Calculations on LaCu2Au4 (No. 14) with r2SCAN yield a cell volume of 515.2 Å³ and a number of formula units Z of 4.

Calculations on SrLaIr4 (F-43m) with r2SCAN yield a unit cell volume (Z = 4) of 456.7 Å³.

With r2SCAN, we obtain for La2MnVO6 (P21/c) a volume of the conventional unit cell of 246.8 Å³, a number of formula units Z of 2 and a volume per atom of 12.34 Å³.

Calculations on LiEu4B3N6 (No. 229) with r2SCAN yield a conventional cell volume of 392.6 Å³ and a number of formula units Z of 2.

Calculations on Sr3Cu2In4 (No. 12) with r2SCAN yield a unit cell volume of 490.0 Å³ and a number of formula units Z of 2.

Calculations on Mg4HgS2Se3 (No. 160) with HSE06 yield a volume of the unit cell (hexagonal axes) of 764.0 Å³ and a number of atoms in the cell of 30.

With PBEsol, we obtain for LiBiSe2 (No. 166) a conventional cell volume (hexagonal axes) of 280.9 Å³ and a number of atoms in the cell of 12.

With r2SCAN, we obtain for Y3Ag2Zn7 (R-3m) a unit cell volume (hexagonal axes, 36 atoms) of 662.4 Å³.

Calculations on Ca4NiS6 (No. 167) with HSE06 yield a unit cell volume (hexagonal axes, Z = 6) of 1403 Å³.

With HISS, we obtain for AgTe2S (No. 8) a unit cell volume (8 atoms) of 215.6 Å³.

Calculations on zinc-blende aluminium antimonide with PBE yield a conventional cell volume of 241.2 Å³ and a number of formula units Z of 4.

Calculations on (NH4)2PdCl6 (Fm-3m) with r²SCAN+rVV10 yield a unit cell volume (68 atoms) of 911.9 Å³.

With HSE06, we obtain for Li2ScInS4 (No. 17) a volume of the conventional unit cell of 365.7 Å³ and a number of formula units Z of 2.

With PBE, we obtain for PbSi2 (No. 12) a conventional cell volume of 318.4 Å³ and a number of formula units Z of 4.

Calculations on LaPtGe (I41md) with r2SCAN yield a unit cell volume of 277.9 Å³ and a number of formula units Z of 4.

Calculations on ScWSi (No. 62) with r2SCAN yield a unit-cell volume of 202.2 Å³ and a number of atoms in the cell of 12.

With r2SCAN, we obtain for In2GeTe4 (I-4m2) a unit-cell volume of 428.8 Å³ and a number of formula units Z of 2.

With LDA, we obtain for 1T-tantalum(IV) telluride (No. 164) a unit cell volume (3 atoms) of 75.80 Å³.

Calculations on Fr2PdF6 (No. 225) with HSE06 yield a conventional cell volume of 807.0 Å³ and a number of formula units Z of 4.

Calculations on Cd6S5Se (No. 8) with Stillinger-Weber (force field) yield a unit-cell volume (Z = 2) of 607.0 Å³ and a volume per atom of 25.29 Å³.

Calculations on Ca3Cu2O4Cl2 (No. 139) with r²SCAN+U yield a unit-cell volume of 318.1 Å³, a number of atoms in the cell of 22 and a volume per atom of 14.46 Å³.

Calculations on LaPt2As (I-42d) with PBEsol yield a unit cell volume of 381.8 Å³, a number of formula units Z of 4 and a volume per atom of 23.87 Å³.

Calculations on BaPbSn2O6 (No. 107) with revTPSS yield a cell volume V of 280.8 Å³ and a number of atoms in the cell of 20.

Calculations on LaFe2Si (C2/m) with HSE06 (remark: doubtful) yield a cell volume V of 159.4 Å³, a number of atoms in the cell of 8 and a volume per atom of 19.93 Å³.

With r2SCAN, we obtain for Zr3Mn2Ag (No. 123) a unit-cell volume of 116.0 Å³ and a number of formula units Z of 1.

With PET-MAD-S 1.6 (machine-learned potential), we obtain for Ga4Al3Zn (No. 8) a cell volume V of 302.8 Å³ and a number of atoms in the cell of 16.

With r2SCAN, we obtain for K2MgPd2 (P4/nmm) a cell volume (Z = 2) of 349.7 Å³.

With r2SCAN, we obtain for RbVBr6 (No. 12) a cell volume V of 550.9 Å³ and a number of formula units Z of 2.

Calculations on Ba6AsSe2Br3 (No. 12) with r²SCAN+rVV10 yield a cell volume (24 atoms) of 866.9 Å³ and a volume per atom of 36.12 Å³.

With r2SCAN, we obtain for BaPbNb2O6 (P4/mmm) a cell volume of 135.7 Å³ and a number of atoms in the cell of 10.

With r²SCAN+rVV10, we obtain for CsHoCdTe3 (No. 63) a unit-cell volume of 878.4 Å³ and a number of atoms in the cell of 24.

Calculations on CsInS2 (I4/mcm) with WC yield a unit-cell volume of 465.8 Å³ and a number of atoms in the cell of 16.